Calculated properties

[r2SCAN meta-GGA] monoclinic TiTa4Mo (space group C2/m), -0.75% uniaxial deformation along [100]: longest Mo–neighbour distance in the first coordination sphere = 2.819 Å, average transverse strain = 0.280 %